1. MgSeO3 in Pnma: DFT-r2SCAN energy of formation -1.7 eV per atom [measured: MgSeO3 (amorphous): formation enthalpy -892.22 kJ/mol, or -1.8494 eV/atom (298 K)]
2. Ca3Au3Sn in C2/m: DFT-r2SCAN energy of formation -0.8 eV per atom
3. ordered TiMnIrGe0.5Si0.5 in P-4m2: DFT-r2SCAN energy of formation -0.6 eV per atom
4. alpha-Bi2Mo3O12: r2SCAN, corrected for spin-orbit coupling energy of formation -1.8 eV per atom
5. InTiIrO5 in P3m1: r2SCAN+U energy of formation -1.9 eV per atom
6. TiNbCoAl5 in P4/mmm: DFT-r2SCAN energy of formation -0.3 eV per atom
7. YMn2C2 in Fddd: DFT-r2SCAN energy of formation -0.2 eV per atom
8. Y4Mg3Pd in P4/mmm: DFT-r2SCAN energy of formation -0.3 eV per atom
9. FeHg2SeTe2 in C2/m: DFT-PBEsol energy of formation 0.0 eV per atom
10. Cs4Dy3HoSe8 in R-3m: r2SCAN+rVV10 energy of formation -2.0 eV per atom
11. Al3B3P4As2 in P3m1: DFT-PBEsol energy of formation -0.1 eV per atom
12. ordered In0.8Al0.2P0.4As0.6 in R3m: r2SCAN+D3(BJ)-ATM (remark: doubtful: it includes the strain energy of another functional's geometry) energy of formation -0.4 eV per atom
13. Li8PtO6 in R-3: DFT-r2SCAN energy of formation -1.8 eV per atom
14. Co2IrB in Pnma: DFT-r2SCAN energy of formation -0.1 eV per atom
15. Rb2N2F in C2/m: DFT-r2SCAN energy of formation -1.2 eV per atom
16. Ge6H12N3OP in R3m: DFT (LDA) (remark: doubtful: it includes the strain energy of another functional's geometry) energy of formation -0.1 eV per atom